{"compound": "V2ClF3", "space_group": "R-3m, #166", "method": "r2SCAN", "density [g/cm³]": 3.31, "energy above competing phases [meV/atom]": 79, "cohesive energy [eV/atom]": 4.84}
{"compound": "LuBi2O4I", "space_group": "P4/mmm", "method": "vdW-DF-cx", "density [g/cm³]": 9.13, "energy above competing phases [meV/atom]": -37}
{"compound": "double perovskite Ca2CoWO6", "method": "r²SCAN+U", "density [g/cm³]": 5.97, "energy above competing phases [meV/atom]": -11}
{"compound": "MgB2C2", "space_group": "Pbcn, #60", "method": "r2SCAN", "density [g/cm³]": 2.45, "energy above competing phases [meV/atom]": 23, "cohesive energy [eV/atom]": 6.07}
{"compound": "cubic strontium fluoride", "space_group": "Fm-3m, #225", "system": "(001) in-plane biaxial strain of -2.4%", "method": "PBEsol", "density [g/cm³]": 4.480, "mean distance to the nearest neighbour [Å]": 2.474, "shortest distance from Sr to its first shell of neighbours [Å]": 2.474, "longest distance from Sr to its first shell of neighbours [Å]": 2.474, "strain normal to the (001) plane [%]": 1.903, "expt.": "unstrained SrF2 (Fm-3m): density = 4.24 g/cm³ (293 K)"}
{"compound": "MgHfB4", "space_group": "Immm, #71", "method": "r2SCAN", "density [g/cm³]": 6.97, "cohesive energy [eV/atom]": 6.04, "states at Fermi level [per eV per atom]": 0.193}
{"compound": "MnRhBi3", "space_group": "Cmmm, #65", "method": "r²SCAN+rVV10", "density [g/cm³]": 10.42, "energy above competing phases [meV/atom]": 17, "cohesive energy [eV/atom]": 3.55, "states at Fermi level [per eV per atom]": 0.38}
{"compound": "Ba5Tl2In3Pb", "space_group": "P-6m2, #187", "method": "r2SCAN", "density [g/cm³]": 6.77, "cohesive energy [eV/atom]": 2.82, "states at Fermi level [per eV per atom]": 0.333}
{"compound": "ZnAl2ZrN4", "space_group": "P63mc, #186", "method": "r2SCAN", "density [g/cm³]": 4.87, "energy above competing phases [meV/atom]": 25, "cohesive energy [eV/atom]": 5.54}
{"compound": "Sr2B6O11", "space_group": "C2, #5", "method": "PBE", "density [g/cm³]": 3.16, "energy above competing phases [meV/atom]": 10, "cohesive energy [eV/atom]": 6.58}
{"compound": "spinel cadmium indium selenide", "space_group": "Fd-3m, #227", "method": "r²SCAN+rVV10", "density [g/cm³]": 5.92, "energy above competing phases [meV/atom]": -21, "cohesive energy [eV/atom]": 3.20, "expt.": "CdIn2Se4 (tetragonal pseudocubic, P-42m): density = 5.54 g/cm³"}
{"compound": "ScTiGe", "space_group": "I4/mmm", "system": "no spin", "method": "r2SCAN", "density [g/cm³]": 4.94, "cohesive energy [eV/atom]": 4.94, "states at Fermi level [per eV per atom]": 1.18}
{"compound": "defect chalcopyrite mercury gallium selenide", "method": "PBEsol", "density [g/cm³]": 6.141, "mean distance to the nearest neighbour [Å]": 2.457, "lattice constant a [Å]": 5.728, "lattice constant c [Å]": 10.81, "mean distance from the Se site to its 3 nearest neighbours [Å]": 2.502, "expt.": "density = 6.18 g/cm³ (defect chalcopyrite), a = 5.715, c = 10.78 Å (defect chalcopyrite, 298 K)"}
{"compound": "SnP2Se3S3", "space_group": "R3", "method": "rev-vdW-DF2", "density [g/cm³]": 3.88, "energy above competing phases [meV/atom]": 21}
{"compound": "RaIn2Te4", "space_group": "Cccm, #66", "method": "r2SCAN", "density [g/cm³]": 5.64, "cohesive energy [eV/atom]": 3.16}
{"compound": "Mg4SnP4", "space_group": "P-43m, #215", "method": "r2SCAN", "density [g/cm³]": 2.71, "energy above competing phases [meV/atom]": 203, "cohesive energy [eV/atom]": 3.07, "states at Fermi level [per eV per atom]": 0.05}
{"compound": "KCrO2", "space_group": "R-3m", "method": "r2SCAN", "density [g/cm³]": 4.28, "cohesive energy [eV/atom]": 4.65}
{"compound": "EuBeSi", "space_group": "P63/mmc, #194", "method": "r2SCAN", "density [g/cm³]": 5.33, "cohesive energy [eV/atom]": 4.01, "states at Fermi level [per eV per atom]": 0.84}
{"compound": "LuCoGeSi", "space_group": "Cmcm, #63", "method": "r2SCAN", "density [g/cm³]": 8.64, "energy above competing phases [meV/atom]": 35, "cohesive energy [eV/atom]": 5.06, "states at Fermi level [per eV per atom]": 0.40}
{"compound": "BaBe2SbAs", "space_group": "P4/mmm", "method": "PBE", "density [g/cm³]": 5.29, "energy above competing phases [meV/atom]": 63, "cohesive energy [eV/atom]": 3.45, "states at Fermi level [per eV per atom]": 0.05}
{"compound": "SnGeS2", "space_group": "Pmn21, #31", "method": "r²SCAN+rVV10", "density [g/cm³]": 4.67, "energy above competing phases [meV/atom]": 24, "cohesive energy [eV/atom]": 3.81}
{"compound": "NBBF", "space_group": "R-3c, #167", "method": "r²SCAN+rVV10", "density [g/cm³]": 2.70, "energy above competing phases [meV/atom]": 18, "cohesive energy [eV/atom]": 5.84}
{"compound": "β-strontium cyanamide", "space_group": "R-3m, #166", "method": "r2SCAN", "density [g/cm³]": 3.08, "energy above competing phases [meV/atom]": -415, "cohesive energy [eV/atom]": 5.73}
{"compound": "Ca2SiB2O7", "space_group": "P21/c, #14", "method": "r2SCAN", "density [g/cm³]": 3.29, "energy above competing phases [meV/atom]": 32, "cohesive energy [eV/atom]": 6.47}